DFT results

BaGe2P2 (P42mc), temperature: 300, bands: hse06, carriers: holes, doping: 19
functional: AMSET without the carriers' screening of phonons (r²SCAN's bands fitted to HSE06's, with spin-orbit coupling)
thermoelectric power from AMSET for 10¹⁹ holes/cm³ at room temperature: 170 μV/K
p-type PF_max (AMSET, 300 K): 3.7 μW/(cm K²)
p-type PF_max (AMSET, best axis, 300 K): 3.8 μW/(cm K²)
best-to-worst-axis S²σ ratio at room temperature from AMSET, at the hole concentration that maximises the best-axis S²σ: 1.0
maximum p-type thermoelectric figure of merit at room temperature (assumed κ_L): 0.10